{"compound": "Pd12CuSn3", "space_group": "P4/mmm, tetragonal", "method": "r2SCAN", "reflectance (λ = 450 nm) [%]": 61, "reflectance (λ = 550 nm) [%]": 62, "reflectance (λ = 633 nm) [%]": 64, "reflectance (λ = 650 nm) [%]": 65}
{"compound": "Cu3Ag", "space_group": "C2/m", "method": "r2SCAN", "reflectance (λ = 450 nm) [%]": 58, "reflectance (λ = 550 nm) [%]": 67, "reflectance (λ = 633 nm) [%]": 76, "reflectance (λ = 650 nm) [%]": 79}
{"compound": "Ti3CTe3", "space_group": "P21/m", "method": "r²SCAN+rVV10", "reflectance (λ = 450 nm) [%]": 40, "reflectance (λ = 550 nm) [%]": 40, "reflectance (λ = 633 nm) [%]": 44, "reflectance (λ = 650 nm) [%]": 44}
{"compound": "AuTi4S8", "space_group": "F-43m", "method": "r2SCAN", "reflectance (λ = 450 nm) [%]": 30, "reflectance (λ = 550 nm) [%]": 35, "reflectance (λ = 633 nm) [%]": 37, "reflectance (λ = 650 nm) [%]": 38}
{"compound": "SrCaPtGa", "space_group": "Amm2, orthorhombic", "method": "r2SCAN", "reflectance (λ = 450 nm) [%]": 45, "reflectance (λ = 550 nm) [%]": 47, "reflectance (λ = 633 nm) [%]": 55, "reflectance (λ = 650 nm) [%]": 56}
{"compound": "Ca5ScAu6", "space_group": "Cmmm, orthorhombic", "method": "r2SCAN", "reflectance (λ = 450 nm) [%]": 45, "reflectance (λ = 550 nm) [%]": 39, "reflectance (λ = 633 nm) [%]": 60, "reflectance (λ = 650 nm) [%]": 66}
{"compound": "Hf3PdCu2Al3", "space_group": "P-62m, hexagonal", "method": "r2SCAN", "reflectance (λ = 450 nm) [%]": 50, "reflectance (λ = 550 nm) [%]": 50, "reflectance (λ = 633 nm) [%]": 52, "reflectance (λ = 650 nm) [%]": 52}
{"compound": "TiWNi6", "space_group": "P-6m2, hexagonal", "method": "r2SCAN", "reflectance (λ = 450 nm) [%]": 65, "reflectance (λ = 550 nm) [%]": 66, "reflectance (λ = 633 nm) [%]": 64, "reflectance (λ = 650 nm) [%]": 64}